K2CuO3 in Cmcm
functional: r²SCAN
unit cell volume (Z = 4): 423.8 Å³

HfTaSiGe in #47
functional: PET-OMAD-S (machine-learned potential)
unit cell volume: 134.6 Å³
number of atoms in the cell: 8

Zr3Mg2 in #166
functional: EAM (force field)
cell volume V (hexagonal axes, Z = 3): 329.5 Å³
volume per atom: 21.97 Å³

Ag7Mg in #69
functional: LDA
unit cell volume: 515.5 Å³
number of atoms in the cell: 32
volume per atom: 16.11 Å³